compound; symmetry; functional; result
NbO4V; Cmm2; HSE; sizes of the largest moments within atomic spheres (V) 1.53 μB
CaNbO3; R-3c; HSE; sizes of the largest moments within atomic spheres (Nb) 0.47 μB